Simulation summary

[r2SCAN+U] MnSnF6 [Fm-3m]: occupation n_3d per Mn atom = 5.1, normalized first moment of the occupied Mn 3d projected density of states about the VBM = -1.60 eV, occupation n_5s per Sn atom = 0.5, normalized first moment of the occupied Sn 5s projected density of states about the VBM = -8.40 eV, occupation n_5p per Sn atom = 0.6, normalized first moment of the occupied Sn 5p projected density of states about the VBM = -5.81 eV
[r2SCAN+rVV10] TiOS [P2_1/m]: occupation n_3d per Ti atom = 2.1, normalized first moment of the occupied Ti 3d projected density of states about the VBM = -3.97 eV, occupation n_2p per O atom = 4.8, normalized first moment of the occupied O 2p projected density of states about the VBM = -4.74 eV, occupation n_3p per S atom = 4.5, normalized first moment of the occupied S 3p projected density of states about the VBM = -2.43 eV
[r2SCAN+rVV10] TlAsI4 [C2/c]: occupation n_5p per I atom = 5.2, normalized first moment of the occupied I 5p projected density of states about the VBM = -1.60 eV
[r2SCAN] Cu2CoGeS4 [I-42m]: occupation n_3d per Cu atom = 9.7, normalized first moment of the occupied Cu 3d projected density of states about the VBM = -2.11 eV, occupation n_3d per Co atom = 7.5, normalized first moment of the occupied Co 3d projected density of states about the VBM = -2.85 eV, occupation n_4s per Ge atom = 1.3, normalized first moment of the occupied Ge 4s projected density of states about the VBM = -10.76 eV
[r2SCAN] Fr2RbZnF6 [Fm-3m]: occupation n_4p per Rb atom = 5.9, occupied Rb 4p band centre relative to E_F = -7.89 eV, occupation n_3d per Zn atom = 9.7, occupied Zn 3d band centre relative to E_F = -4.56 eV, occupation n_2p per F atom = 5.7, occupied F 2p band centre relative to E_F = -1.71 eV
[r2SCAN] La3Tl2Sn5 [Cmmm]: occupation n_6p per Tl atom = 1.7, occupied Tl 6p band centre relative to E_F = -2.76 eV, occupation n_5s per Sn atom = 1.4, occupied Sn 5s band centre relative to E_F = -6.94 eV, occupation n_5p per Sn atom = 2.5, occupied Sn 5p band centre relative to E_F = -2.11 eV
[r2SCAN+U] KBe2MoF8 [R-3]: occupation n_3p per K atom = 6.0, normalized first moment of the occupied K 3p projected density of states about the VBM = -10.92 eV, occupation n_4d per Mo atom = 3.8, normalized first moment of the occupied Mo 4d projected density of states about the VBM = -2.28 eV, occupation n_2p per F atom = 5.6, normalized first moment of the occupied F 2p projected density of states about the VBM = -4.03 eV
[r2SCAN+rVV10] Tl3Cd2NpSe6 [C2/m]: occupation n_6s per Tl atom = 1.9, occupation n_6p per Tl atom = 1.0, occupation n_4d per Cd atom = 10, occupation n_6d per Np atom = 2.4
[r2SCAN+rVV10] C19H12N2O2 [C2221]: occupation n_2p per N atom = 3.6, normalized first moment of the occupied N 2p projected density of states about the VBM = -4.95 eV
[r2SCAN+rVV10] C12H12Cl4CuN2 [P-1]: occupation n_2p per C atom = 2.6, normalized first moment of the occupied C 2p projected density of states about the VBM = -5.46 eV, occupation n_3p per Cl atom = 5.6, normalized first moment of the occupied Cl 3p projected density of states about the VBM = -1.81 eV
[r2SCAN] InAsO3 [Pnma]: occupation n_5s per In atom = 0.6, normalized first moment of the occupied In 5s projected density of states about the VBM = -6.18 eV, occupation n_5p per In atom = 0.8, normalized first moment of the occupied In 5p projected density of states about the VBM = -4.59 eV, occupation n_4s per As atom = 1.3, normalized first moment of the occupied As 4s projected density of states about the VBM = -7.09 eV
[r2SCAN] TiVAl6 [P4/mmm]: occupation n_3d per Ti atom = 3.2, occupied Ti 3d band centre relative to E_F = -2.01 eV, occupation n_3d per V atom = 4.2, occupied V 3d band centre relative to E_F = -1.64 eV, occupation n_3p per Al atom = 2.2, occupied Al 3p band centre relative to E_F = -4.20 eV